{"compound": "Fe7Ti5O18", "space_group": "P1", "method": "r2SCAN+U+rVV10", "conventional cell volume [Å³]": 313.8, "number of atoms in the cell": 30}
{"compound": "trigonal ZnHgSeTe", "space_group": "P3m1", "method": "PET-MAD-S 1.6 (machine-learned potential)", "conventional cell volume [Å³]": 116.1, "number of formula units Z": 1, "volume per atom [Å³]": 29.03}
{"compound": "triclinic Mn₇Sc₂", "space_group": "P1", "method": "r2SCAN meta-GGA", "conventional cell volume [Å³]": 147.3, "number of atoms in the cell": 9}
{"compound": "monoclinic Al₄Se₃STe₂", "space_group": "Cm", "method": "HSE06 hybrid DFT", "conventional cell volume [Å³]": 561.5, "number of atoms in the cell": 20}
{"compound": "orthorhombic Sn₂AlGaSr₃", "space_group": "Imm2", "method": "r2SCAN meta-GGA", "conventional cell volume (14 atoms) [Å³]": 439.5}
{"compound": "orthorhombic WCoP", "space_group": "Pnma", "method": "DFT (PBE)", "conventional cell volume [Å³]": 146.5, "number of atoms in the cell": 12}
{"compound": "tetragonal ZnMgS₂", "space_group": "I4̄2d", "method": "r2SCAN+rVV10", "conventional cell volume [Å³]": 334.4, "number of formula units Z": 4}
{"compound": "ferroelectric NbLiO₃", "method": "PET-OMat-S+D3(BJ) (machine-learned potential)", "conventional cell volume (hexagonal axes) [Å³]": 321.6, "number of formula units Z": 6}
{"compound": "L12 Cu₃Pt", "method": "r2SCAN meta-GGA", "conventional cell volume [Å³]": 49.92, "number of atoms in the cell": 4, "volume per atom [Å³]": 12.48}
{"compound": "triclinic Ga₂Ag₂Mg₂Se₃S₃", "space_group": "P1", "method": "HSE06 hybrid DFT", "conventional cell volume [Å³]": 285.8, "number of formula units Z": 1}
{"compound": "Sc3AlC4", "space_group": "Immm", "method": "r2SCAN meta-GGA", "conventional cell volume [Å³]": 185.0, "number of formula units Z": 2}
{"compound": "SrCu2GeSe4", "space_group": "Ama2", "method": "r2SCAN meta-GGA", "conventional cell volume (32 atoms) [Å³]": 764.8}